Computed values

Crystal & Symmetry & Method & Result \\
\hline
BaZn2BiSb & Pnma & r2SCAN+D3 & cell volume 565.8 Å³; number of formula units Z 4 \\
ScInGa2Se6 & R3 & GGA-PBEsol & volume of the unit cell (hexagonal axes) 688.2 Å³; number of atoms in the cell 30 \\